First-principles data

crystal & space group & case & functional & remark & result \\
\hline
RbAg$_{2}$TlSe$_{2}$ & C2/m & - & PET-MAD-S 1.6 (machine-learned potential) & - & Hill-averaged shear modulus G$_{H}$ 15.33 GPa; VRH-averaged elastic modulus E 39.77 GPa; highest Γ-point phonon frequency of the simulation cell 184.0 cm^-1; energy relative to the P-3m1 ordering with 25% unlike pairs 10.94 meV/atom; polycrystalline Poisson's ratio ν (Hill average) 0.297; polycrystalline longitudinal elastic wave velocity v$_{l}$ 2.851 km/s \\
MgTaPt2 & P4/mmm & - & PET-MAD-S 1.6 (machine-learned potential) & - & Hill-averaged shear modulus G$_{H}$ 82.97 GPa; VRH-averaged elastic modulus E 209.5 GPa; polycrystalline Poisson's ratio ν (Hill average) 0.262; polycrystalline longitudinal elastic wave velocity v$_{l}$ 4.062 km/s; S-wave velocity of the polycrystalline material 2.305 km/s; Debye temperature (elastic) 303.9 K \\
TiFeRhGe & F-43m & on the lattice of MnFeRhGe & MACE-MPA-0 (machine-learned potential) & - & Hill-averaged shear modulus G$_{H}$ 69.40 GPa; VRH-averaged elastic modulus E 190.9 GPa; stiffness matrix element C11 312.2 GPa; stiffness matrix element C12 226.5 GPa; stiffness matrix element C44 95.82 GPa; polycrystalline Poisson's ratio ν (Hill average) 0.375 \\
Zr$_{4}$CuPdAs$_{6}$ & I-42m & - & PET-OMat-S (machine-learned potential) & - & Hill-averaged shear modulus G$_{H}$ 31.53 GPa; VRH-averaged elastic modulus E 86.44 GPa; highest Γ-point phonon frequency of the simulation cell 222.2 cm^-1; formation energy referenced to the P-4m2 phases of Zr$_{2}$PdAs$_{3}$ and Zr$_{2}$CuAs$_{3}$ -2.532 meV/atom; polycrystalline Poisson's ratio ν (Hill average) 0.371; polycrystalline longitudinal elastic wave velocity v$_{l}$ 4.623 km/s \\
Ag$_{3}$AsO$_{4}$ & R3c & - & r²SCAN & - & Hill-averaged shear modulus G$_{H}$ 12.09 GPa; VRH-averaged elastic modulus E 34.50 GPa; stiffness matrix element C11 90.00 GPa; stiffness matrix element C12 66.38 GPa; stiffness matrix element C13 75.37 GPa; stiffness matrix element C33 93.81 GPa \\
Fe$_{2}$CoB$_{2}$ & P4/mbm & - & SevenNet-0 (machine-learned potential) & doubtful: it relaxed to a cell whose proportions differ from the given one's by over 8% & Hill-averaged shear modulus G$_{H}$ 108.0 GPa; VRH-averaged elastic modulus E 283.9 GPa; stiffness matrix element C11 398.5 GPa; stiffness matrix element C12 221.5 GPa; stiffness matrix element C13 194.6 GPa; stiffness matrix element C33 309.6 GPa \\
Cu$_{5}$NiCo$_{2}$ & I4/mmm & - & PET-OMat-S (machine-learned potential) & - & Hill-averaged shear modulus G$_{H}$ 55.76 GPa; VRH-averaged elastic modulus E 149.6 GPa; highest Γ-point phonon frequency of the simulation cell 273.3 cm^-1; formation energy referenced to the Pm-3m phases of Ni$_{3}$Co and Cu$_{3}$Co 11.63 meV/atom; polycrystalline Poisson's ratio ν (Hill average) 0.342; polycrystalline longitudinal elastic wave velocity v$_{l}$ 5.096 km/s \\
BaCa3O4 & Pm-3m & - & rigid-ion Morse (force field) & - & Hill-averaged shear modulus G$_{H}$ 48.29 GPa; VRH-averaged elastic modulus E 122.5 GPa; polycrystalline Poisson's ratio ν (Hill average) 0.269; polycrystalline longitudinal elastic wave velocity v$_{l}$ 5.962 km/s; S-wave velocity of the polycrystalline material 3.354 km/s; Debye temperature (elastic) 445.1 K \\
Sn$_{4}$P$_{7}$N & R3 & - & MACE-MPA-0 (machine-learned potential) & - & Hill-averaged shear modulus G$_{H}$ 26.73 GPa; VRH-averaged elastic modulus E 66.74 GPa; highest Γ-point phonon frequency of the simulation cell 536.3 cm^-1; polycrystalline Poisson's ratio ν (Hill average) 0.249; polycrystalline longitudinal elastic wave velocity v$_{l}$ 4.088 km/s; S-wave velocity of the polycrystalline material 2.365 km/s \\
Hf2ZrTi3N6 & Cm & - & PET-MAD-S 1.6 (machine-learned potential) & - & Hill-averaged shear modulus G$_{H}$ 138.7 GPa; VRH-averaged elastic modulus E 345.8 GPa; polycrystalline Poisson's ratio ν (Hill average) 0.247 \\
Mg$_{2}$CdZnSe$_{3}$S & Cm & - & GGA-PBEsol & - & Hill-averaged shear modulus G$_{H}$ 18.28 GPa; VRH-averaged elastic modulus E 49.35 GPa; highest Γ-point phonon frequency of the simulation cell 328.3 cm^-1; formation energy referenced to the I-42m phases of Mg$_{2}$CdZnSe$_{4}$ and Mg$_{2}$CdZnS$_{4}$ 3.155 meV/atom; polycrystalline Poisson's ratio ν (Hill average) 0.350; polycrystalline longitudinal elastic wave velocity v$_{l}$ 4.361 km/s \\
TlPbTeI & R3m & - & PET-OMAD-S (machine-learned potential) & - & Hill-averaged shear modulus G$_{H}$ 9.92 GPa; VRH-averaged elastic modulus E 26.52 GPa; stiffness matrix element C11 36.72 GPa; stiffness matrix element C12 21.25 GPa; stiffness matrix element C13 21.73 GPa; stiffness matrix element C33 40.88 GPa \\
HfSeH$_{2}$ & R3m & - & vdW-DF2 & - & Hill-averaged shear modulus G$_{H}$ 56.88 GPa; VRH-averaged elastic modulus E 142.1 GPa; stiffness matrix element C11 197.7 GPa; stiffness matrix element C12 70.04 GPa; stiffness matrix element C13 35.27 GPa \\
Ag$_{2}$HgSnS$_{2}$Se$_{2}$ & Cm & - & PET-OMat-S (machine-learned potential) & - & Hill-averaged shear modulus G$_{H}$ 14.52 GPa; VRH-averaged elastic modulus E 39.38 GPa; highest Γ-point phonon frequency of the simulation cell 299.2 cm^-1; relative energy vs. Fmm2 ordering -0.562 meV/atom; polycrystalline Poisson's ratio ν (Hill average) 0.356; polycrystalline longitudinal elastic wave velocity v$_{l}$ 3.350 km/s \\
Cs$_{2}$SI$_{3}$ClBr$_{2}$ & Fmm2 & - & PET-MAD-S 1.6 (machine-learned potential) & - & Hill-averaged shear modulus G$_{H}$ 5.51 GPa; VRH-averaged elastic modulus E 14.16 GPa; highest Γ-point phonon frequency of the simulation cell 287.4 cm^-1; formation energy referenced to the I4/mmm phases of Cs$_{2}$SCl$_{4}$Br$_{2}$ and Cs$_{2}$SI$_{4}$Br$_{2}$ 13.76 meV/atom; polycrystalline Poisson's ratio ν (Hill average) 0.286; polycrystalline longitudinal elastic wave velocity v$_{l}$ 2.080 km/s \\
W3Ge2Si4 & C222 & - & SevenNet-l3i5 (machine-learned potential) & - & Hill-averaged shear modulus G$_{H}$ 65.15 GPa; VRH-averaged elastic modulus E 177.6 GPa; polycrystalline Poisson's ratio ν (Hill average) 0.363; polycrystalline longitudinal elastic wave velocity v$_{l}$ 5.394 km/s; S-wave velocity of the polycrystalline material 2.502 km/s; Debye temperature (elastic) 345.3 K \\
PdS$_{5}$ & C2/m & - & GGA-PBEsol & - & Hill-averaged shear modulus G$_{H}$ 20.72 GPa; VRH-averaged elastic modulus E 51.58 GPa; polycrystalline Poisson's ratio ν (Hill average) 0.245; polycrystalline longitudinal elastic wave velocity v$_{l}$ 3.972 km/s; S-wave velocity of the polycrystalline material 2.310 km/s \\
MnNi3S4 & P-43m & - & PET-OMat-S (machine-learned potential) & - & Hill-averaged shear modulus G$_{H}$ 21.90 GPa; VRH-averaged elastic modulus E 57.35 GPa; stiffness matrix element C11 95.45 GPa; stiffness matrix element C12 27.40 GPa; stiffness matrix element C44 16.19 GPa; polycrystalline Poisson's ratio ν (Hill average) 0.309 \\
Ru$_{2}$RhNi$_{2}$Ga$_{5}$ & R-3m & - & SevenNet-l3i5 (machine-learned potential) & - & Hill-averaged shear modulus G$_{H}$ 21.18 GPa; VRH-averaged elastic modulus E 61.07 GPa; stiffness matrix element C11 217.7 GPa; stiffness matrix element C12 153.4 GPa; stiffness matrix element C13 150.1 GPa; stiffness matrix element C33 220.4 GPa \\
Zr$_{3}$P$_{4}$ & I-43d & - & SevenNet-l3i5 (machine-learned potential) & - & Hill-averaged shear modulus G$_{H}$ 43.08 GPa; VRH-averaged elastic modulus E 117.9 GPa; stiffness matrix element C11 203.4 GPa; stiffness matrix element C12 123.3 GPa; stiffness matrix element C44 45.22 GPa; polycrystalline Poisson's ratio ν (Hill average) 0.369 \\
MgY$_{2}$Pd$_{3}$ & P4/mmm & - & MACE-MPA-0 (machine-learned potential) & - & Hill-averaged shear modulus G$_{H}$ 32.72 GPa; VRH-averaged elastic modulus E 86.96 GPa; stiffness matrix element C11 110.1 GPa; stiffness matrix element C12 70.64 GPa; stiffness matrix element C13 65.25 GPa; stiffness matrix element C33 142.9 GPa \\
Mg5S4Se & R3m & - & MACE-MPA-0 (machine-learned potential) & - & Hill-averaged shear modulus G$_{H}$ 18.53 GPa; VRH-averaged elastic modulus E 49.92 GPa; stiffness matrix element C11 85.24 GPa; stiffness matrix element C12 41.75 GPa; stiffness matrix element C13 36.23 GPa; stiffness matrix element C33 90.66 GPa \\
Sb$_{4}$STe$_{5}$ & Pm & - & PET-OMat-S+D3(BJ) (machine-learned potential) & - & Hill-averaged shear modulus G$_{H}$ 18.00 GPa; VRH-averaged elastic modulus E 46.26 GPa; polycrystalline Poisson's ratio ν (Hill average) 0.285 \\
Au$_{3}$InSnBi & R3 & - & PET-OMAD-S (machine-learned potential) & - & Hill-averaged shear modulus G$_{H}$ 9.66 GPa; VRH-averaged elastic modulus E 27.92 GPa; stiffness matrix element C11 92.74 GPa; stiffness matrix element C12 77.44 GPa; stiffness matrix element C13 76.21 GPa; stiffness matrix element C33 117.6 GPa \\